Computed values

r2SCAN+rVV10 gives a-Se0.48Te0.39As0.13 (remark: a learned potential made the glass; its conductivities tend to be high) an amorphous limit of thermal conductivity (Cahill–Pohl) at 300 K of 0.23 W/m·K, a high-temperature k_min from the Cahill model of 0.24 W/m·K, a longitudinal sound speed cL of 2.09 km s⁻¹ and a transverse sound velocity of 1.10 km s⁻¹.